Computed values

Q: What does r²SCAN give for Hf3VC3N [R3m]?
A: The unit cell volume (hexagonal axes, 24 atoms) is 273.5 Å³.

Task: estimate the GGA-PBEsol result for In2Zr5C3 [R-3m].
Answer: volume of the conventional unit cell (hexagonal axes, 30 atoms) 506.9 Å³ and volume per atom 16.90 Å³

Q: What does GGA-PBE give for OsTiSi [P6_3/mmc]?
A: The unit cell volume is 85.50 Å³ and the number of formula units Z is 2.

Task: estimate the HSE06 result for Ag5CuPt2 [I4/mmm].
Answer: unit cell volume (16 atoms) 259.8 Å³

Task: estimate the r2SCAN+rVV10 result for BiInTa2O8 [P-1].
Answer: unit cell volume (Z = 2) 302.6 Å³

Task: estimate the GGA-PBEsol result for AlGa4P3As2 [F222] (remark: doubtful: it relaxed to a cell whose proportions differ from the given one's by over 8%).
Answer: conventional cell volume 845.2 Å³, number of formula units Z 4 and volume per atom 21.13 Å³

Q: What does r2SCAN+rVV10 give for Ni2YMgP2 [P-3m1]?
A: The unit cell volume is 92.70 Å³, the number of formula units Z is 1 and the volume per atom is 15.45 Å³.

Q: What does r²SCAN give for IrSc2Mg [P4/mmm]?
A: The cell volume V (Z = 1) is 81.81 Å³ and the volume per atom is 20.45 Å³.